Calculated properties

Compound  Symmetry  Functional  Reflectance (450 nm) [%]  Reflectance (550 nm) [%]  Reflectance (633 nm) [%]  Reflectance (650 nm) [%]
cubic YScRhCu  No. 216  DFT-r2SCAN  36  43  44  45
hexagonal Zr₅GaSb₃  No. 193  DFT-r2SCAN  44  50  54  54